1. Ga<sub>2</sub>CoSe<sub>4</sub> [I-4, no. 82]: r²SCAN and PBEsol+U piezoelectric stress coefficient e<sub>33</sub> maximized over crystal orientation 0.10 C/m², highest longitudinal piezoelectric charge constant d 1.5 pC/N, maximum shear piezoelectric coefficient d 2.9 pC/N, magnitude of the hydrostatic piezoelectric coefficient d<sub>h</sub> 0.0 pC/N, highest longitudinal piezoelectric coefficient g 15.3 mV m/N, largest squared thickness coupling factor 0.1 %